DFT results

formula & symmetry & method & colour CIELAB (L*) & colour CIELAB (a*) & colour CIELAB (b*) & colour CIELAB (C*) \\
\hline
Y2ZnC & P63/mmc & r²SCAN & 74 & -6 & 1 & 6 \\
hexagonal ZrPd$_{6}$Si$_{4}$ & P$\bar{6}$m2, #187 & r²SCAN & 75 & 0.00 & 1 & 1 \\
Fe6CoIr & Cmmm & r²SCAN & 78 & 0.00 & 1 & 1 \\
tetragonal CrZnAl$_{2}$ & I$\bar{4}$m2, #119 & r²SCAN & 77 & 1 & -3 & 3 \\
monoclinic BiSb$_{2}$ & Cm, #8 & r2SCAN+rVV10 & 90 & -2 & -2 & 3 \\
Cs2AgPbF6 & Fm-3m & r²SCAN & 7 & 30 & -13 & 33 \\
tetragonal La$_{2}$AgZn$_{2}$ & P4/mbm, #127 & r²SCAN & 85 & -2 & 4 & 5 \\
rhombohedral Ba$_{2}$PtSi & R3m, #160 & r2SCAN+rVV10 & 75 & 0.00 & 10 & 10 \\
NbMnNi6 & P4/mmm & r²SCAN & 84 & -1 & -1 & 2 \\
monoclinic PdTi$_{6}$S$_{12}$ & C2/m, #12 & r²SCAN & 69 & -1 & 9 & 9 \\
tetragonal Ni$_{5}$Cu$_{2}$Ga & I4/mmm, #139 & r²SCAN & 85 & -1 & 5 & 5 \\
orthorhombic PdPt$_{5}$ & Cmmm, #65 & r²SCAN & 91 & 1 & 4 & 4 \\
orthorhombic Ti$_{4}$Mn$_{3}$Ir & Pmmm, #47 & r²SCAN & 77 & 2 & 0.00 & 2 \\
tetragonal Ta$_{4}$Nb$_{3}$Zn & P4/mmm, #123 & r²SCAN & 80 & 1 & 7 & 8 \\
orthorhombic DyCd$_{3}$ & Cmcm, #63 & r²SCAN & 81 & 1 & 6 & 6 \\
tetragonal Ca$_{2}$Au$_{3}$Al$_{4}$Ge & P$\bar{4}$m2, #115 & r²SCAN & 80 & 4 & 3 & 5 \\
tetragonal Nb$_{6}$MoPt & I4/mmm, #139 & r²SCAN & 84 & 1 & 4 & 4 \\
tetragonal Pt$_{12}$ZnSb$_{3}$ & P4/mmm, #123 & r²SCAN & 82 & -3 & -1 & 3 \\
hexagonal Zr$_{6}$PdP$_{2}$ & P$\bar{6}$2m, #189 & r²SCAN & 80 & -1 & 5 & 5 \\
tetragonal La$_{2}$Pd$_{5}$Ge$_{2}$ & P4/mmm, #123 & r²SCAN & 79 & -3 & 11 & 11 \\
cubic Cu$_{2}$TiGa & F$\bar{4}$3m, #216 & r²SCAN & 70 & 0.00 & 6 & 6 \\
tetragonal EuAg$_{4}$In$_{8}$ & I4/mmm, #139 & r²SCAN & 89 & 1 & 0.00 & 1 \\
rhombohedral Hf$_{2}$MoAl$_{3}$ & R$\bar{3}$m, #166 & r²SCAN & 76 & 4 & 1 & 4 \\
tetragonal CrNi$_{6}$Al & P4/mmm, #123 & r²SCAN & 86 & 0.00 & 4 & 4 \\
trigonal Bi$_{2}$Te & P$\bar{3}$m1, #164 & r2SCAN+rVV10 & 88 & -3 & -3 & 4 \\
Nb3WMo4 & P4/mmm & r²SCAN & 79 & 3 & -3 & 4 \\
LaSc2Pd3 & P4/mmm & r²SCAN & 76 & 3 & 11 & 12 \\
tetragonal Ca$_{2}$Ni$_{3}$RhSi$_{4}$ & P$\bar{4}$m2, #115 & r²SCAN & 80 & -1 & 10 & 10 \\
hexagonal Pd$_{6}$Sb$_{2}$As & P$\bar{6}$2m, #189 & r²SCAN & 79 & 0.00 & 12 & 12 \\
La2Ni4Ga5 & Fmmm & r²SCAN & 76 & -1 & 2 & 3 \\
SrZn3In9 & C2/m & r²SCAN & 93 & 0.00 & -1 & 1 \\
trigonal BaScCr$_{2}$O$_{8}$ & P$\bar{3}$m1, #164 & r2SCAN+U & 44 & 2 & -8 & 8 \\